{"formula": "MgIr", "sg": "C2/m", "xc": "DFT-r2SCAN", "conventional cell volume [Å³]": 122.8, "number of atoms in the cell": 8}
{"formula": "Nd3Ir", "sg": "Pnma", "xc": "r2SCAN+rVV10", "cell volume V (16 atoms) [Å³]": 467.8, "volume per atom [Å³]": 29.24}